DFT results

## Ge1 Ti1 Zr1 (space group P4/nmm)
DFT (r2SCAN) results
volume per atom: 18.2 Å³ per atom

## Al1 C2 O6 Rb1 (space group R-3)
hybrid DFT (HSE06) results
volume per atom: 12.3 Å³ per atom

## Br6 Si1 Y4 (space group Pbam)
r2SCAN+rVV10 results
volume per atom: 33.2 Å³ per atom

## Al2 In3 P5 (space group Imm2)
DFT (PBEsol) results
volume per atom: 23.2 Å³ per atom

## Al3 Ru2 (space group I4/mmm)
BEEF-vdW results
volume per atom: 13.9 Å³ per atom

## La4Au5Zn3 (space group Pm)
DFT (r2SCAN) results
volume per atom: 23.2 Å³ per atom

## Mg2 O8 P2 Sr1 (space group R-3)
DFT (PBEsol) results
volume per atom: 11.2 Å³ per atom

## Br2 I2 Sn1 (space group C2/c)
rev-vdW-DF2 results
volume per atom: 40.2 Å³ per atom

## Al1 Ga4 In1 Sb6 (space group P3m1), -4.5% uniaxial strain along [11-20]
SOGGA results
volume per atom: 28.7 Å³ per atom

## B2 Ni13 Tm3 (space group P6/mmm)
DFT (r2SCAN) results
volume per atom: 12.2 Å³ per atom

## Bi1 Pt1 Tb1 (space group F-43m)
DFT (r2SCAN) results
volume per atom: 25.3 Å³ per atom

## CsInSe (space group C2/m)
rMS-RPBEl results
volume per atom: 45.7 Å³ per atom